Calculated properties

1. In2PoSe2 (space group I41md): r2SCAN+rVV10 mean Bader charge (In) 0.95 e, mean Bader charge (Po) -0.37 e, mean Bader charge (Se) -0.76 e